Calculated properties

We ran HSE06 on Fr$_2$Ga$_2$P$_2$O (#12) and found that its unit cell volume is 367.1 Å³ and its number of formula units Z is 2.
When LiGaSnSe4 (C2) is calculated with r2SCAN, the unit cell volume is 373.5 Å³, the number of formula units Z is 2 and the volume per atom is 26.68 Å³.
When zinc pyroarsenate (Zn$_2$As$_2$O$_7$) (#12) is calculated with r2SCAN, the unit cell volume is 261.4 Å³ and the number of formula units Z is 2.
When Sc$_4$RuAg$_3$ (#123) is calculated with r2SCAN, the unit-cell volume is 152.3 Å³, the number of formula units Z is 1 and the volume per atom is 19.03 Å³.
We ran r2SCAN on NaCu$_2$InTiSe$_4$ (#111) and found that its unit cell volume is 239.5 Å³ and its number of formula units Z is 1.
We ran BEEF-vdW on palladium monoselenide (PdSe) (#135) and found that its unit cell volume (48 atoms) is 1015 Å³.
When HfZrSn$_2$O$_8$ (#25) is calculated with r2SCAN, the cell volume (12 atoms) is 245.5 Å³.
When HgScIO$_6$ (#163) is calculated with r²SCAN+rVV10, the unit cell volume is 234.0 Å³ and the number of formula units Z is 2.
We ran r2SCAN on Zn$_2$Ti$_3$O$_8$ (#166) and found that its unit-cell volume (hexagonal axes, Z = 3) is 434.5 Å³.
We ran LDA on Zn3CdSe8 (R-3) and found that its cell volume V (hexagonal axes) is 746.2 Å³, its number of formula units Z is 3 and its volume per atom is 20.73 Å³.
We ran PET-MAD-S 1.6 (machine-learned potential) on ZrHf3Si4 (Pmmm) and found that its unit cell volume is 142.3 Å³, its number of atoms in the cell is 8 and its volume per atom is 17.79 Å³.
We ran PBEsol on PdCo2Si6 (P-3m1) and found that its unit cell volume is 121.5 Å³, its number of formula units Z is 1 and its volume per atom is 13.50 Å³.
When Ba$_4$MnCu$_4$Al (#10) is calculated with r²SCAN+rVV10, the unit cell volume (10 atoms) is 310.6 Å³.
When CoSnWO6 (P-1) is calculated with r²SCAN+U+rVV10, the cell volume is 405.7 Å³, the number of formula units Z is 4 and the volume per atom is 11.27 Å³.
When calcium disilicide (CaSi$_2$) (#225) is calculated with MACE-MPA-0 (machine-learned potential), the unit cell volume (12 atoms) is 315.8 Å³.
When copper(I) orthovanadate (Cu$_3$VO$_4$) (#121) is calculated with r2SCAN, the unit-cell volume (Z = 2) is 183.6 Å³.